## Mg4ZrPt15 (P4/mmm)
r²SCAN results
unit cell volume (20 atoms): 307.4 Å³

## orthorhombic CuSi2O5 (Pbam)
r2SCAN+U+rVV10 results
unit cell volume (Z = 2): 185.9 Å³

## rhombohedral NaLi3Nb4O12 (R3)
SevenNet-l3i5 (machine-learned potential) results
unit cell volume (hexagonal axes): 693.0 Å³
number of formula units Z: 3

## SbAlO2S (P4mm)
MACE-MPA-0 (machine-learned potential) results
unit cell volume: 73.78 Å³
number of formula units Z: 1

## tetragonal BaGeWN4 (I-4)
HSE results
unit cell volume: 261.9 Å³
number of formula units Z: 2

## orthorhombic Sr3PdZn2 (Pnma)
r²SCAN results
unit cell volume: 742.1 Å³
number of formula units Z: 4

## rutile (titania)
GGA-PBEsol results
unit cell volume: 62.03 Å³
number of formula units Z: 2

## strontianite (strontium carbonate)
r²SCAN results
unit cell volume (20 atoms): 258.4 Å³

## cubic RuCoNi2 (F-43m)
AM05 results
unit cell volume: 181.0 Å³
number of formula units Z: 4

## Nb3V3Mn2 (R3m)
PET-OMat-S (machine-learned potential) results
unit cell volume (hexagonal axes): 348.2 Å³
number of atoms in the cell: 24
volume per atom: 14.51 Å³

## tetragonal Sc5Au4Tl (P4/mmm)
r²SCAN results
unit cell volume (Z = 1): 201.0 Å³

## B8 magnesium telluride
PBEsol+D3 results
unit cell volume: 103.1 Å³
number of formula units Z: 2

## orthorhombic Ir2RhPt (Pmm2)
r2SCAN+SOC results
unit cell volume: 57.36 Å³
number of atoms in the cell: 4

## hexagonal WNbS4 (P-6m2)
rev-vdW-DF2 results
unit cell volume (6 atoms): 111.4 Å³

## thenardite (Na2SO4) (Fddd)
WC results
unit cell volume: 714.5 Å³
number of formula units Z: 8

## Cd4MnTe5 (I-4m2)
r2SCAN+rVV10 results
unit cell volume (20 atoms): 676.2 Å³

## orthorhombic Sn2Cl3Br (Cmcm)
rVV10 results
unit cell volume: 806.4 Å³
number of formula units Z: 4
volume per atom: 33.60 Å³

## tetragonal strontium hydride chloride (SrHCl) (P4/nmm)
r2SCAN+rVV10 results
unit cell volume (Z = 2): 115.8 Å³
volume per atom: 19.29 Å³

## tetragonal tin(II) fluoride (SnF2) (I4mm)
r²SCAN results
unit cell volume (6 atoms): 113.5 Å³

## orthorhombic Fe5Pt6Co (Cmmm)
GGA-PBEsol results
unit cell volume: 320.2 Å³
number of atoms in the cell: 24

## orthorhombic Rb4IBr3 (Cmmm)
r2SCAN+rVV10 results
unit cell volume: 676.2 Å³
number of formula units Z: 2

## B1 lanthanum monoselenide
PET-OMAD-S (machine-learned potential) results
unit cell volume (Z = 4): 218.2 Å³

## orthorhombic Ti4AgN2 (Cmcm)
r²SCAN results
unit cell volume (28 atoms): 357.6 Å³

## monoclinic (NH4)2HAsO4 (P21/c)
r2SCAN+rVV10 results
unit cell volume: 558.7 Å³
number of formula units Z: 4
volume per atom: 8.730 Å³

## orthorhombic tungsten disilicide (WSi2) (Fddd)
r²SCAN results
unit cell volume (24 atoms): 320.5 Å³

## orthorhombic CsCuScS3 (Cmcm)
r²SCAN results
unit cell volume: 586.3 Å³
number of formula units Z: 4

## Ca3SnO2 (P63/mmc)
r²SCAN results
unit cell volume: 220.8 Å³
number of atoms in the cell: 12
volume per atom: 18.40 Å³

## monoclinic K3Yb(PO4)2 (C2/m)
r²SCAN results
unit cell volume (28 atoms): 413.6 Å³

## rhombohedral InAlAsSb (R3m)
PBE+D3(BJ) results
unit cell volume (hexagonal axes): 349.9 Å³
number of formula units Z: 3

## tetragonal Na2MgSnTe4 (I-42m)
r2SCAN+rVV10 results
unit cell volume (Z = 2): 595.0 Å³

## SiGe (Ama2)
MACE-MPA-0 (machine-learned potential) results
unit cell volume: 347.6 Å³
number of formula units Z: 8

## trigonal Sn7SiC4 (P3m1)
SCAN+rVV10 results
unit cell volume: 252.7 Å³
number of formula units Z: 1